DFT results

A15 Cr₃Si; r2SCAN; normalized volume derivative of the magnetic moment, (V/M)(dM/dV): 10.9; bulk modulus B: 142 GPa
ZnGa₂Te₂S₂ [P1]; r2SCAN+rVV10 and r2SCAN; averaged LO-phonon energy ELO: 33 meV
P-3m1 SnSe2(0001) on Fd-3m Ge(100), fit 2; r2SCAN+rVV10 with HSE06 band edges; valence band offset (SnSe₂ relative to Ge): -0.980 eV; conduction band offset (SnSe₂ relative to Ge): -0.383 eV
Nb2B3 [Cmcm], neutral Nb vacancy, site 4c at 0 0.07 0.25, Nb-rich; r2SCAN; defect formation energy: 2.6 eV
H as an interstitial at the interface of TiN(001) on In0.5Ga0.5As(001), 0.72×10¹⁴ per cm²; r2SCAN (remark: the Fermi level reaches a band edge; an idealized interface; this method failed its lab check on Si and Ge); change in the conduction-band Schottky barrier with dopant segregation (doped − undoped): 0.21 eV
Ta₃MnRu₄ [Pmmm]; r2SCAN; N_5d(EF) of Ta in states/(eV·Ta atom): 0.41; N_3d(EF) of Mn in states/(eV·Mn atom): 0.14; N_4d(EF) of Ru in states/(eV·Ru atom): 0.40
MgPtZn [Imma]; r2SCAN; platinum 5d occupation number per atom: 9.4; centroid of the occupied Pt 5d PDOS (EF = 0): -3.56 eV; zinc 3d occupation number per atom: 10; centroid of the occupied Zn 3d PDOS (EF = 0): -7.65 eV
Sc₆AsP₂Se₃ [C2/m]; r2SCAN (remark: metallic, and in good metals electrons carry most of the heat); Pugh ratio (K/G): 1.46; compressional wave velocity: 6.26 km s⁻¹; transverse sound velocity: 3.74 km s⁻¹; average speed of sound: 4.14 km s⁻¹; Debye temperature (ΘD): 455 K; κL,min: 1.0 W/m·K
Hf3TiPd2 [P4mm], -2.4% biaxial strain in the (001) plane; PBEsol; density of states within about 0.2 eV of the Fermi energy: 0.724 states/eV per atom; mean in-plane normal stress in the tension-positive convention: -2.470 GPa
Li₃Tl [Fm-3m]; r2SCAN; real part of the relative permittivity at 633 nm: -9.7; absorptive part ε2 of the complex permittivity for 633 nm light: 2.3
SrTeSe₂ [Pm]; r2SCAN+rVV10; mean Sr Bader volume: 19.8 Å^3; mean Te Bader volume: 33.0 Å^3; mean Se Bader volume: 34.3 Å^3
beta-AgGaO₂; r2SCAN; electron–LO-phonon coupling constant αe: 0.998; stabilisation energy of the electron polaron: 48 meV; electron polaron effective mass: 0.29 m0; averaged LO-phonon energy ELO: 48 meV
La₆Sn₃N₂ [I4/mmm], (001) face; r2SCAN; work function: 2.9 eV
Cs₃SrCr₂Br₉ [P-3m1]; HSE06; computed Eg (direct): 1.55 eV
Nd3FeO6 [Cmc21]; r2SCAN+U (remark: 4f levels left out); computed Eg (direct): 3.56 eV
Rh3Ru [Pm-3m], on the lattice of Rh3Co; PET-OMat-S (machine-learned potential); lowest optical-branch frequency at the BZ center (negative for an imaginary mode): 181.8 cm⁻¹
C2H9N4NaO3S [P-1]; r2SCAN+rVV10; energy above the convex hull: 165 meV atom⁻¹; cohesion energy: 3.97 eV atom⁻¹; ρ: 1.65 g/cm3
Na3PSe4 [Pmn21]; PET-MAD-S 1.6 (machine-learned potential); formation enthalpy: -0.8 eV atom⁻¹
ReCl₃ [R-3m], T = 300 K; r2SCAN+rVV10; a-axis lattice thermal conductivity: 1.0 W/m·K; lattice contribution to the b-axis thermal conductivity: 1.0 W/m·K; LTC along the c-axis: 0.63 W/m·K
Zr₄PdAg [Cmmm]; r2SCAN; small-sphere absorption in water over the 400–700 nm range: 13 μm²/μm³; small-sphere absorption in water over the 700–1350 nm range: 3.9 μm²/μm³
La₃RhSb [Pnma]; r2SCAN+rVV10; ωp: 1.67 eV; RMS Fermi velocity: 1.99 ×10⁵ m/s; ρ·λ: 37.2 ×10⁻¹⁶ Ω m²; minimum plasma frequency: 1.45 eV; highest plasma frequency ωp in any direction: 1.96 eV; ρ × λ (best axis): 27.0 ×10⁻¹⁶ Ω m²
Y₃AuAl₃Ge₂ [P-62m]; r2SCAN; small-sphere absorption in water over the 400–700 nm range: 11 μm²/μm³; small-sphere absorption in water over the 700–1350 nm range: 4.4 μm²/μm³
Co₅InAl₄ [P4/mmm], (101) face, thickness t = 5.6 Å; r2SCAN; average nearest-neighbor distance: 2.448 Å; distance between the top and bottom atomic planes of the slab: 5.255 Å; shortest interatomic distance: 2.374 Å
beta-PbO, O 1s core level; HSE06; binding energy relative to the valence band maximum: 526.53 eV